CaLa2S4 (I-42d) by r2SCAN meta-GGA => electronic dielectric permittivity εel (r2SCAN meta-GGA) 6.70
Cd3SSe2 (No. 9) by r2SCAN meta-GGA => electronic dielectric permittivity εel (r2SCAN meta-GGA) 6.20
HgIn2Te4 (No. 121) by r2SCAN meta-GGA => electronic dielectric permittivity εel (r2SCAN meta-GGA) 9.84; vs experiment: electronic permittivity 8.57 (defect stannite, single crystal, in the basal plane, 300 K, infrared reflectivity)
CsHfNaTe3 (No. 63) by r2SCAN meta-GGA => electronic dielectric permittivity εel (r2SCAN meta-GGA) 8.32
Pb2Lu2O7 (Fd-3m) by r2SCAN meta-GGA => electronic dielectric permittivity εel (r2SCAN meta-GGA) 5.18
KLiZnS2 (I-4m2) by r2SCAN meta-GGA => electronic dielectric permittivity εel (r2SCAN meta-GGA) 4.13
ordered Bi2Se1.5S1.5 (No. 26) by r2SCAN meta-GGA => electronic dielectric permittivity εel (r2SCAN meta-GGA) 13.60
Al2O13Si2Ti3 (No. 149) by r2SCAN meta-GGA => electronic dielectric permittivity εel (r2SCAN meta-GGA) 4.02
BaN4SiW (No. 173) by r2SCAN meta-GGA => electronic dielectric permittivity εel (r2SCAN meta-GGA) 5.09
BaGaO6SrTa (No. 216) by r2SCAN meta-GGA => electronic dielectric permittivity εel (r2SCAN meta-GGA) 4.33
AlCd2NaTe4 (No. 31) by r2SCAN meta-GGA => electronic dielectric permittivity εel (r2SCAN meta-GGA) 6.15
BeHg3Te4 (No. 215) by r2SCAN meta-GGA => electronic dielectric permittivity εel (r2SCAN meta-GGA) 11.57